Computed values

Crystal  Symmetry  Case  Method  Remark  Theoretical bandgap energy [eV]
Fr₂SnBrCl₅  I4mm, no. 107  -  HSE06 hybrid DFT  -  3.5
K3LiP2O7  C2221  -  r2SCAN meta-GGA  -  5.8
Na₂BiTi₂TaO₃F₁₂  Cc, no. 9  -  r2SCANh  -  5.0
TlSnF₃  R-3, no. 148  -  HSE06 hybrid DFT  -  3.9
BiZnPTe  R-3m, no. 166  +1% biaxial strain in (0001), no Poisson relaxation  HSE06+D3  -  1.0
ZrCo2Si2  I4/mmm  -  HSE06 hybrid DFT  -  0.0
VPbO2  R-3m  +2% uniaxial strain along [11-20]  r2SCAN meta-GGA  -  0.0
Cu₂Cd₀.₆Zn₀.₄GeTe₄  I-42m, no. 121  randomly mixed alloy  HSE06 hybrid DFT  -  0.6
Co₄SiGe  Pmc2₁, no. 26  -  HSE06 hybrid DFT  doubtful: the cell isn't fully relaxed  0.0
GdInBr₆  C2, no. 5  -  HSE06 hybrid DFT  -  3.7
BaNbS3  Pm-3m  +0.5% biaxial strain in the (001) plane  AM05  -  0.0
C14H12N4O4  P-1  -  HSE06 hybrid DFT  -  2.5